Computed values

| Formula | Symmetry | Method | Electron DP constant [eV] |
|---|---|---|---|
| Cd2SbAs | Pca21 | strained cells' levels (r2SCAN, without spin-orbit coupling) | 2.7 |
| HfCuTlTe₃ | Pnma, No. 62 | strained cells' levels (r2SCAN, without spin-orbit coupling) | 1.0 |
| GaCsS₂-mC16 | C2/c, No. 15 | strained cells' levels (r2SCAN, without spin-orbit coupling) | 0.5 |
| HfCuTlS₃ | Pnma, No. 62 | strained cells' levels (r2SCAN, without spin-orbit coupling) | 1.7 |